First-principles data

- MoPdPt (Imm2, #44): r2SCAN E above hull 0.0 meV per atom, cohesive energy 5.39 eV atom⁻¹, N(EF) 0.65 per eV per atom, Sommerfeld parameter γ from the bare DOS at EF 4.62 mJ/(mol K²), volumetric mass density 14.72 g/cm3, formation energy per atom including spin-orbit coupling -0.251 eV atom⁻¹
- MnPt4Cu3 (I4/mmm, #139): r2SCAN E above hull 7 meV per atom, cohesive energy 5.04 eV atom⁻¹, N(EF) 0.41 per eV per atom, Sommerfeld parameter γ from the bare DOS at EF 7.84 mJ/(mol K²), volumetric mass density 15.48 g/cm3, formation energy per atom including spin-orbit coupling -0.313 eV atom⁻¹
- YScMg2 (P4/mmm, #123): r2SCAN E above hull 12 meV per atom, cohesive energy 2.96 eV atom⁻¹, N(EF) 0.99 per eV per atom, Sommerfeld parameter γ from the bare DOS at EF 9.32 mJ/(mol K²), volumetric mass density 2.97 g/cm3
- SrV4S7 (P21/c, #14): r2SCAN E above hull 37 meV per atom, cohesive energy 4.83 eV atom⁻¹, N(EF) 0.26 per eV per atom, Sommerfeld parameter γ from the bare DOS at EF 7.3 mJ/(mol K²), volumetric mass density 3.76 g/cm3
- La4AsN2 (Cmcm, #63): r2SCAN E above hull 61 meV per atom, cohesive energy 5.38 eV atom⁻¹, N(EF) 0.49 per eV per atom, Sommerfeld parameter γ from the bare DOS at EF 8.12 mJ/(mol K²), volumetric mass density 6.78 g/cm3
- Mn7BO12 (I41/acd, #142): r²SCAN+U E above hull 0.0 meV per atom, N(EF) 0.34 per eV per atom, Sommerfeld parameter γ from the bare DOS at EF 16.0 mJ/(mol K²), volumetric mass density 4.92 g/cm3
- Cr5B6 (Cmmm, #65): r2SCAN E above hull 13 meV per atom, cohesive energy 5.35 eV atom⁻¹, N(EF) 0.48 per eV per atom, Sommerfeld parameter γ from the bare DOS at EF 12.4 mJ/(mol K²), volumetric mass density 6.04 g/cm3
- LaScPt2 (R-3m, #166): r2SCAN E above hull 84 meV per atom, cohesive energy 6.04 eV atom⁻¹, N(EF) 0.63 per eV per atom, Sommerfeld parameter γ from the bare DOS at EF 5.96 mJ/(mol K²), volumetric mass density 10.63 g/cm3, formation energy per atom including spin-orbit coupling -1.183 eV atom⁻¹
- SrIn3Ga2 (Immm, #71): r2SCAN E above hull 90 meV per atom, cohesive energy 2.73 eV atom⁻¹, N(EF) 0.35 per eV per atom, Sommerfeld parameter γ from the bare DOS at EF 4.92 mJ/(mol K²), volumetric mass density 6.24 g/cm3
- Sb2I2F11 (C2): r²SCAN+rVV10 E above hull 6 meV per atom, cohesive energy 3.33 eV atom⁻¹, N(EF) 0.18 per eV per atom, Sommerfeld parameter γ from the bare DOS at EF 6.3 mJ/(mol K²), volumetric mass density 4.56 g/cm3, formation energy per atom including spin-orbit coupling -2.118 eV atom⁻¹ [experimental value: Sb2I2F11 (phase not stated): density 3.92 g/cm³ (X-ray density, single crystal X-ray diffraction)]
- CaMgAuGa (Amm2, #38): r2SCAN E above hull 65 meV per atom, cohesive energy 3.09 eV atom⁻¹, N(EF) 0.36 per eV per atom, Sommerfeld parameter γ from the bare DOS at EF 3.36 mJ/(mol K²), volumetric mass density 6.40 g/cm3, formation energy per atom including spin-orbit coupling -0.598 eV atom⁻¹
- Fr2MgZn3F12 (R-3m, #166): r2SCAN E above hull 0.0 meV per atom, N(EF) 0.27 per eV per atom, Sommerfeld parameter γ from the bare DOS at EF 11.7 mJ/(mol K²), volumetric mass density 5.38 g/cm3, formation energy per atom including spin-orbit coupling -2.655 eV atom⁻¹